Calculations on ScFeIrRh (F-43m, cubic) with DFT (PBEsol) yield an elastic constant C12 of 165.2 GPa, an elastic constant C44 of 96.39 GPa, a largest atomic spin magnetic moment of 3.195 μ_B, a Poisson's ratio (Voigt–Reuss–Hill average) of 0.335, a polycrystalline P-wave velocity of 5.119 km/s and a transverse elastic wave velocity in the polycrystal of 2.550 km/s.
With DFT (PBEsol), we obtain for PtCo2Pd (P4mm, tetragonal) an elastic constant C12 of 116.8 GPa, an elastic constant C13 of 188.9 GPa, an elastic constant C33 of 311.5 GPa, an elastic constant C44 of 127.5 GPa, a largest atomic spin magnetic moment of 1.872 μ_B and a Poisson's ratio (Voigt–Reuss–Hill average) of 0.312.